First-principles data

compound & method & remark & vacuum WF of the gate electrode with the dielectric removed [eV] & work per unit area to separate the interface without relaxation [J/m^2] \\
\hline
CoV on amorphous HfSiO4 & r²SCAN & a learned potential made the glass & 3.877 & 1.633 \\
crystalline OsPt/a-Al₂O₃, interfacial oxygen 2 nm⁻² & r²SCAN & a learned potential made the glass & 5.815 & 1.256 \\
In₃Be/a-Al₂O₃ & r²SCAN & a learned potential made the glass & 3.982 & 0.726 \\
V₃W/a-HfO₂ & r²SCAN & a learned potential made the glass & 3.898 & 3.482 \\